* In6Ga2Te3Se5 (space group Pm): PBE+D3(BJ) unit cell volume 485.3 Å³, number of formula units Z 1, volume per atom 30.33 Å³